Computed values

According to r²SCAN, Zn₃ScGaO₆ (R3m, no. 160) (remark: signs depend on the cell's orientation) has a piezo constant e15 of -0.12 C/m2, a piezo constant e22 of 0.08 C/m2, a piezo constant e31 of -0.11 C/m2 and a piezo constant e33 of 0.36 C/m2.
At the r2SCAN+U and PBEsol+U level, Ca3Mn2O7 (Cmc21) (remark: signs depend on the cell's orientation) shows a piezo constant e15 of -0.01 C/m2, a piezo constant e24 of -0.21 C/m2, a piezo constant e31 of 0.00 C/m2, a piezo constant e32 of 0.10 C/m2 and a piezo constant e33 of -0.54 C/m2.
According to r2SCAN+rVV10 and r2SCAN, Ag2CdSnS4 (Pc) (remark: signs depend on the cell's orientation) has a piezo constant e31 of 0.02 C/m2, a piezo constant e32 of -0.03 C/m2, a piezo constant e33 of 0.00 C/m2 and a piezo constant e35 of -0.21 C/m2.
According to r2SCAN+rVV10 and r2SCAN, chalcopyrite LiInSe₂ (remark: signs depend on the cell's orientation) has a piezo constant e14 of 0.15 C/m2 and a piezo constant e36 of 0.18 C/m2.
At the r²SCAN level, YCuS2 (P212121) (remark: signs depend on the cell's orientation) shows a piezo constant e14 of 0.29 C/m2, a piezo constant e25 of 0.05 C/m2 and a piezo constant e36 of -0.09 C/m2.
At the r2SCAN+U and HSE06 level, AgMnV₂O₇ (C2, no. 5) (remark: signs depend on the cell's orientation) shows a piezo constant e14 of -0.21 C/m2, a piezo constant e16 of -0.41 C/m2, a piezo constant e21 of 0.26 C/m2, a piezo constant e22 of 0.70 C/m2, a piezo constant e23 of -0.01 C/m2 and a piezo constant e25 of -0.18 C/m2.
At the r²SCAN level, LaMg2VN4 (Pmn21) (remark: signs depend on the cell's orientation) shows a piezo constant e15 of 0.16 C/m2, a piezo constant e24 of 0.67 C/m2, a piezo constant e31 of 0.72 C/m2, a piezo constant e32 of 0.50 C/m2 and a piezo constant e33 of -0.63 C/m2.
At the r²SCAN level, LiMgAlF₆ (P321, no. 150) (remark: signs depend on the cell's orientation) shows a piezo constant e11 of 0.02 C/m2 and a piezo constant e14 of -0.12 C/m2.